First-principles data

Formula & Method & σ_SH (r2SCAN, spin ∥ spin current) [ħ/e S/cm] & r2SCAN SHC [ħ/e S/cm] \\
\hline
MnP-type ZrTe & r²SCAN, intrinsic part, bands filled at 300 K & 47 & -67 \\